Computed values

Within HSE06 + SOC, CB electrons in Sr$_2$Te$_3$O$_8$ (space group C2/c, monoclinic) is found to have a S at carrier concentration 1e+18 cm⁻³ and T = 600 K of -698 μV/K, a S at carrier concentration 1e+19 cm⁻³ and T = 600 K of -500 μV/K, a S at carrier concentration 1e+20 cm⁻³ and T = 600 K of -302 μV/K and a S at carrier concentration 1e+21 cm⁻³ and T = 600 K of -112 μV/K.
Sr$_3$Ca$_{12}$Al (space group P4/mmm, tetragonal) was studied in r2SCAN meta-GGA, where its G equals 10.1 GPa, its Young's modulus E equals 25.4 GPa, its Poisson's coefficient ν equals 0.26, its theoretical density equals 1.89 g/cm³, its incompressibility K equals 17.5 GPa and its A$_U$ equals 2.3.
Within r2SCAN meta-GGA, TaW$_3$B$_4$ (space group Imm2, orthorhombic) is found to have a G of 221 GPa and a Young's modulus E of 545 GPa.
Within r2SCAN meta-GGA, Sr$_3$Mo$_2$N$_6$ (space group Imm2, orthorhombic) (at 300 kelvin) is found to have an a-axis lattice thermal conductivity of 9.2 W/m·K, a phonon thermal conductivity along b of 4.3 W/m·K and a κ$_{lat}$ (c axis) of 5.0 W/m·K.
Zn$_2$InGaO$_5$ (space group R3m, rhombohedral) was studied in r2SCAN meta-GGA, where its net magnetization equals 0.00 Bohr magnetons per atom.
Li$_2$CaUSe$_4$ (space group P2/m, monoclinic) was studied in r²SCAN shifted to the HSE06 gap, where its n$_∞$ equals 2.31, its optical permittivity ε$_{opt}$ equals 5.34, its real refractive index (589 nm) equals 2.44, its long-wavelength birefringence equals 0.142, its birefringence at 589 nm equals 0.212 and its optical absorption edge at 1 μm⁻¹ (direct transitions only) equals 2.71 eV.
Within r²SCAN+U, with a core hole and no reference, CsTaW6SbO24(NO2) (space group R3) (element: O) is found to have a site-averaged O 1s XPS binding energy (r2SCAN+U, core-hole method) of 528.47 eV.
Within r2SCAN meta-GGA, InGaP$_2$(110) covered by Sc$_3$Si$_5$ is found to have an interfacial energy σ of 0.02 J/m2.